Simulation summary

[PET-OMAD-S (machine-learned potential)] HfTiZn (space group P4/nmm, no. 129): unit cell volume (6 atoms) = 105.0 Å³
[r²SCAN] BiO3Tl (space group Pbcm, no. 57): volume of the conventional unit cell (Z = 4) = 356.8 Å³
[PBEsol] AuCl2Cs4H (space group P2/m, no. 10): cell volume = 322.0 Å³, number of atoms in the cell = 8, volume per atom = 40.25 Å³
[r²SCAN] HfRu2Zn (space group P4/mmm, no. 123): unit cell volume (4 atoms) = 60.24 Å³
[r²SCAN] NbO10SnZr3 (space group R3m, no. 160): cell volume (hexagonal axes, 45 atoms) = 492.2 Å³
[r2SCAN+rVV10] CsAlI4 (space group Pnma): unit cell volume = 1111 Å³, number of atoms in the cell = 24
[PBEsol] spinel-type AlFe2O4: cell volume = 563.3 Å³, number of atoms in the cell = 56, volume per atom = 10.06 Å³
[PET-OMat-S (machine-learned potential)] Fe2TaTi5 (space group P-4m2, no. 115): volume of the unit cell = 120.5 Å³, number of atoms in the cell = 8
[r2SCANh] In24Al7BN32 (space group P1): volume of the unit cell = 894.7 Å³, number of formula units Z = 1
[r²SCAN] CaInVF6 (space group P312): conventional cell volume (9 atoms) = 159.3 Å³
[vdW-DF-cx] AgBr2Cu (space group P-4m2, no. 115): volume of the unit cell (Z = 1) = 96.62 Å³
[r2SCAN+rVV10] La3Sb (space group Pm-3m, no. 221): cell volume = 122.9 Å³, number of formula units Z = 1
[HSE06] AlCu4Li (space group C2/m, no. 12): unit cell volume = 150.4 Å³, number of formula units Z = 2
[r²SCAN] CNZr2 (space group C2/m, no. 12): unit-cell volume (Z = 4) = 201.3 Å³, volume per atom = 12.58 Å³
[r2SCAN+rVV10] Ba4SbI3 (space group P2/c): cell volume = 683.8 Å³, number of formula units Z = 2, volume per atom = 42.74 Å³
[r²SCAN] S4SiSr2 (space group P21/m, no. 11): unit-cell volume (Z = 2) = 344.8 Å³, volume per atom = 24.63 Å³